Simulation summary

The (010) facet of AgB₃O₅ (space group No. 33) (outermost layer BO, subsurface O, from the bulk band edges) was studied in DFT (r2SCAN), where its surface electron affinity equals 3.95 eV.

Within DFT (r2SCAN), Mg₃Au₄Zn (space group No. 123) is found to have a computed VBM–CBM gap of 0.00 eV.

Within r2SCANh, YbMgB₂₄C₄ (space group No. 44) is found to have a heat of formation of -0.24 eV/atom.

Within hybrid DFT (HSE06), Tl₂MoF₅ (space group No. 15) is found to have a computed minimum direct band gap of 3.02 eV.

Within r2SCAN+rVV10, Tl₄TiO₄ (space group No. 5) is found to have a density of 9.16 g cm⁻³ and a cohesive energy Ec of 4.46 eV/atom.

Within DFT (r2SCAN), EuPdTl₂ (space group No. 63) is found to have a 5d-projected electron count per Eu site in the occupied bands of 1.5, an EF-referenced center of mass of the occupied Eu 5d partial DOS of -3.23 eV, a 4f-projected electron count per Eu site in the occupied bands of 6.9, an EF-referenced center of mass of the occupied Eu 4f partial DOS of -0.38 eV, a 4d-projected electron count per Pd site in the occupied bands of 9.3 and an EF-referenced center of mass of the occupied Pd 4d partial DOS of -2.97 eV.

Y₅S₄ (space group No. 166) was studied in DFT (r2SCAN), where its reflectance at 450 nm equals 31 %, its reflectance at 550 nm equals 61 %, its reflectance at 633 nm equals 71 % and its reflectance at 650 nm equals 72 %.

RbLiCrO4 (space group P31c) was studied in DFT (r2SCAN) (remark: signs depend on the cell's orientation), where its piezoelectric strain constant d11 equals 5.6 pC/N, its piezoelectric strain constant d15 equals 2.1 pC/N, its piezoelectric strain constant d31 equals 4.5 pC/N and its piezoelectric strain constant d33 equals -6.4 pC/N.